formula  space group  functional  lowest optical phonon at the zone centre (negative if imaginary) [cm⁻¹]
Ti₄O₅  I4/m  MACE-MPA-0 (machine-learned potential)  74.74
CaPd₂AsP₃  Imm2  DFT (PBEsol)  48.29
ordered CuIn₀.₅Ga₀.₅  P4/mmm  DFT (PBEsol)  80.15
NiGeF4  Pmn21  CHGNet 0.3.0 (machine-learned potential)  -102.0